Computed values

| Compound | Symmetry | Case | Method | Result |
|---|---|---|---|---|
| CsBaCrCl6 | P312 | - | HSE06 | largest magnitude of the magnetisation integrated over one Cr-centred atomic sphere 2.78 μB |
| Sr2AlNbO6 | Fm-3m | +2% biaxial strain in the (111) plane | PBEsol | lowest optical phonon frequency at Γ (imaginary shown as negative) -45.17 cm⁻¹ |